Ge3S2Se4 (P3m1) was studied in r2SCAN+D3(BJ), where its cell volume equals 196.3 Å³, its number of atoms in the cell equals 9 and its volume per atom equals 21.81 Å³.
Within DFT (r2SCAN), La2TiVO6 (P21/c) is found to have a volume of the unit cell (20 atoms) of 245.6 Å³.
Within DFT (PBEsol), K₃P₂PbRb (R3m) is found to have a unit-cell volume (hexagonal axes, 21 atoms) of 804.9 Å³.
Mn₃Pb (Pm3̄m) was studied in TM (remark: not the ground state), where its unit-cell volume equals 62.52 Å³, its number of formula units Z equals 1 and its volume per atom equals 15.63 Å³.